crystal, space group, case, theory, Sommerfeld coefficient γ [mJ/(mol K²)]
tetragonal CoPt2Cu, P4/mmm, -, PBEsol+DMFT, 48.52
monoclinic PtZrVTe6, Cm, -, PBEsol+DMFT, 80.235
linzhiite (iron disilicide) (FeSi2), -, "(110)-oriented surface, film thickness 7.6 Å", PBEsol+DMFT, 5.433
trigonal Ni2In2Sb, P-3m1, using the Au2In2Sb cell parameters, PBEsol+DMFT, 9.290
Ta3Co4Ag, P3m1, -, PBEsol+DMFT, 72.440
Pt3Ni, -, "film, in (100) orientation,, ≈8 Å thick, Ni → V substitution at the outermost Ni sites", PBEsol+DMFT, 15.480
(311)-oriented L12 PtNi3 surface, -, film thickness 4.3 Å, PBEsol+DMFT, 124.08
monoclinic Zr4IrPdP2, Pm, -, PBEsol+DMFT, 11.808